Simulation summary

| crystal | symmetry | functional | result |
|---|---|---|---|
| Ir-Au-Be compound Ir2AuBe3 | #123 | DFT-r2SCAN | partial DOS of Ir 5d states at E_F per eV and Ir atom 0.25; partial DOS of Au 5d states at E_F per eV and Au atom 0.081 |
| Sc-Co-Pd compound Sc2CoPd | #123 | DFT-r2SCAN | partial DOS of Sc 3d states at E_F per eV and Sc atom 0.46; partial DOS of Co 3d states at E_F per eV and Co atom 0.18; partial DOS of Pd 4d states at E_F per eV and Pd atom 0.13 |
| Sr-Al compound Sr8Al7 | #198 | DFT-r2SCAN | partial DOS of Sr 4d states at E_F per eV and Sr atom 0.18; partial DOS of Al 3p states at E_F per eV and Al atom 0.13 |
| Sc8C3S4F | R-3m | DFT-r2SCAN | partial DOS of Sc 3d states at E_F per eV and Sc atom 0.52; partial DOS of C 2p states at E_F per eV and C atom 0.067; partial DOS of S 3p states at E_F per eV and S atom 0.050; partial DOS of F 2p states at E_F per eV and F atom 0.030 |
| Ca-Pt-Cu compound CaPt2Cu3 | #191 | DFT-r2SCAN | partial DOS of Ca 3d states at E_F per eV and Ca atom 0.20; partial DOS of Pt 5d states at E_F per eV and Pt atom 0.27; partial DOS of Cu 3d states at E_F per eV and Cu atom 0.12 |
| Th2CuSi3 | P-6m2 | DFT-r2SCAN | partial DOS of Th 6d states at E_F per eV and Th atom 0.41; partial DOS of Th 5f states at E_F per eV and Th atom 0.29; partial DOS of Cu 3d states at E_F per eV and Cu atom 0.047; partial DOS of Si 3p states at E_F per eV and Si atom 0.14 |
| Ba-Ag-In compound BaAg5In | #119 | DFT-r2SCAN | partial DOS of Ba 5d states at E_F per eV and Ba atom 0.67; partial DOS of Ag 4d states at E_F per eV and Ag atom 0.034; partial DOS of In 5s states at E_F per eV and In atom 0.088; partial DOS of In 5p states at E_F per eV and In atom 0.42 |
| AgSn3Se4 (silver tin selenide) | #65 | r2SCAN+rVV10 | partial DOS of Ag 4d states at E_F per eV and Ag atom 0.16; partial DOS of Sn 5s states at E_F per eV and Sn atom 0.26; partial DOS of Sn 5p states at E_F per eV and Sn atom 0.13; partial DOS of Se 4p states at E_F per eV and Se atom 0.43 |
| Ba-Ga-Pb compound Ba5Ga5Pb | #187 | DFT-r2SCAN | partial DOS of Ba 5d states at E_F per eV and Ba atom 0.29; partial DOS of Ga 4s states at E_F per eV and Ga atom 0.020; partial DOS of Ga 4p states at E_F per eV and Ga atom 0.35; partial DOS of Pb 6s states at E_F per eV and Pb atom 0.003; partial DOS of Pb 6p states at E_F per eV and Pb atom 0.32 |
| SrMg2Cu2Ge2 (strontium magnesium copper germanide) | #166 | DFT-r2SCAN | partial DOS of Sr 4d states at E_F per eV and Sr atom 0.45; partial DOS of Cu 3d states at E_F per eV and Cu atom 0.064; partial DOS of Ge 4s states at E_F per eV and Ge atom 0.007; partial DOS of Ge 4p states at E_F per eV and Ge atom 0.24 |
| Ca8P5Se | I-4 | DFT-r2SCAN | partial DOS of Ca 3d states at E_F per eV and Ca atom 0.17; partial DOS of P 3p states at E_F per eV and P atom 1.01; partial DOS of Se 4p states at E_F per eV and Se atom 0.12 |
| Ag-Au-In compound Ag4AuIn | #65 | DFT-r2SCAN | partial DOS of Ag 4d states at E_F per eV and Ag atom 0.043; partial DOS of Au 5d states at E_F per eV and Au atom 0.070; partial DOS of In 5s states at E_F per eV and In atom 0.11; partial DOS of In 5p states at E_F per eV and In atom 0.50 |
| Mg-Pd-Ag compound Mg4Pd5Ag | #123 | DFT-r2SCAN | partial DOS of Pd 4d states at E_F per eV and Pd atom 0.15; partial DOS of Ag 4d states at E_F per eV and Ag atom 0.041 |
| La3Ni2Si3 (lanthanum nickel silicide) | #63 | DFT-r2SCAN | partial DOS of La 5d states at E_F per eV and La atom 0.56; partial DOS of La 4f states at E_F per eV and La atom 0.071; partial DOS of Ni 3d states at E_F per eV and Ni atom 0.42; partial DOS of Si 3p states at E_F per eV and Si atom 0.30 |
| Mg-Ti-Cu compound Mg14TiCu | #187 | DFT-r2SCAN | partial DOS of Ti 3d states at E_F per eV and Ti atom 1.77; partial DOS of Cu 3d states at E_F per eV and Cu atom 0.049 |
| Ni10ZnP3 (nickel zinc phosphide) | #164 | DFT-r2SCAN | partial DOS of Ni 3d states at E_F per eV and Ni atom 0.48; partial DOS of Zn 3d states at E_F per eV and Zn atom 0.005; partial DOS of P 3p states at E_F per eV and P atom 0.24 |